DFT (PBE) run on rhombohedral Al₂PSb [R3m] finished: unit-cell volume (hexagonal axes) = 303.3 Å³, number of formula units Z = 3
BLYP run on tetragonal Zr-Ag compound Zr₄Ag [I4/mmm] finished: unit-cell volume = 229.1 Å³, number of formula units Z = 2, volume per atom = 22.91 Å³
r2SCAN meta-GGA run on tetragonal indium telluride In₈Te [I4/mmm] finished: unit-cell volume (18 atoms) = 495.2 Å³
r2SCAN meta-GGA run on tetragonal Yb-Sn compound YbSn [P4/mmm] finished: unit-cell volume = 52.80 Å³, number of atoms in the cell = 2, volume per atom = 26.40 Å³
r²SCAN+D4 run on monoclinic Li2ZrO3 [C2/c] finished: unit-cell volume (24 atoms) = 240.7 Å³
r2SCAN meta-GGA run on monoclinic yttrium indium selenide YInSe₃ [P2₁/m] finished: unit-cell volume (Z = 2) = 309.9 Å³
r2SCAN meta-GGA run on hexagonal Ru-Be compound RuBe₂ [P6₃/mmc] finished: unit-cell volume (Z = 4) = 113.5 Å³
HSE06 hybrid DFT run on cubic spinel zinc orthogermanate finished: unit-cell volume (Z = 8) = 582.5 Å³
PET-MAD-S 1.6 (machine-learned potential) run on rhombohedral Zn₅S₄Te [R3̄m] finished: unit-cell volume (hexagonal axes, 30 atoms) = 526.0 Å³
r²SCAN+rVV10 run on orthorhombic silver gold selenide AgAuSe [Pnma] finished: unit-cell volume (Z = 4) = 261.6 Å³
r2SCAN meta-GGA run on orthorhombic Sc-Mg-Pt compound Sc₃MgPt₂ [Pmc2₁] finished: unit-cell volume = 240.2 Å³, number of formula units Z = 2
DFT (PBEsol) run on CsCl-type SrCd finished: unit-cell volume (Z = 1) = 63.05 Å³